Computed values

KSnFI2 in P21/m, under biaxial strain of +1.5% in the (001) plane by r²SCAN+D3(BJ) → maximum first-shell bond length around iodine 3.199 Å, out-of-plane strain normal to (001) -1.453 %